First-principles data

At the PBEsol+SOC level, VNb2WSe8 [Pmm2] (remark: doubtful; another spin order may be lower) shows a total spin moment of 1.63 μB per formula unit. According to r2SCAN+U, Co2Si(P2O7)2 [C2/c] has a total spin moment of 0.00 μB per formula unit. According to PBEsol, RbAuH4 [I4/mcm] has a total spin moment of 0.00 μB per formula unit. According to r2SCAN+rVV10, Cs3(CO3)Cl [R-3c] has a total spin moment of 0.00 μB per formula unit. According to optB86b-vdW, Bi2Te3-type In2Te3 [R-3m] has a total spin moment of 0.00 μB per formula unit. According to r2SCAN, Hf12C8Sb8Te [R3m] has a total spin moment of 0.00 μB per formula unit. According to r2SCAN+U, Cu2Mn(AsO4)2 [P-1] has a total spin moment of 0.00 μB per formula unit. At the PBE level, GaAl3O6 [Pc] shows a total spin moment of 0.00 μB per formula unit. At the PBEsol level, MoFe3B4 [Pm] shows a total spin moment of 4.47 μB per formula unit. According to r2SCAN+rVV10, RaB2S4 [I4] has a total spin moment of 0.00 μB per formula unit. At the HSE06 level, CsGdTe4 [P4/nbm] (remark: other calculations of this phase find no net moment) shows a total spin moment of 7.00 μB per formula unit. According to r2SCAN, MgCN2 [R-3m] has a total spin moment of 0.00 μB per formula unit. At the PBEsol level, cubic perovskite BaFeO3 shows a total spin moment of 3.48 μB per formula unit. At the PBE level, Tl2GeTe5 [I4/mcm] shows a total spin moment of 0.00 μB per formula unit. At the r2SCAN level, MnGaSn [I4/mmm] (remark: the magnetic order is undecided) shows a total spin moment of 0.00 μB per formula unit. According to LDA, CrAgSe4 [P2/m] has a total spin moment of 0.00 μB per formula unit. According to HSEsol, CaBe2N2 [I4/mcm] has a total spin moment of 0.00 μB per formula unit. At the r2SCAN+rVV10 level, AgNbSe3 [Cmcm] shows a total spin moment of 0.00 μB per formula unit. At the PBE level, Fe2CoNi [Pmm2] (remark: another spin order may be lower) shows a total spin moment of 6.94 μB per formula unit. According to r2SCAN+rVV10, LaAu2Bi [P63/mmc] has a total spin moment of 0.00 μB per formula unit. According to r2SCAN, BaPb2P2 [R-3m] has a total spin moment of 0.00 μB per formula unit. According to r2SCAN, NbWCo2 [Fm-3m] has a total spin moment of 4.30 μB per formula unit. According to r2SCAN+rVV10, ScNiZn3Bi4 [P3] has a total spin moment of 0.00 μB per formula unit. According to r2SCAN, CoPdH2 [C2/m] has a total spin moment of 0.00 μB per formula unit.